r2SCAN+SOC predicts that Y₃GeSe₂ (C2/m) has a volume of the conventional unit cell of 295.4 Å³ and a number of atoms in the cell of 12.
PET-OMat-S (machine-learned potential) predicts that ordered PbS₀.₂₅Te₀.₇₅ (R3̄m) has a volume of the conventional unit cell (hexagonal axes, 24 atoms) of 796.1 Å³.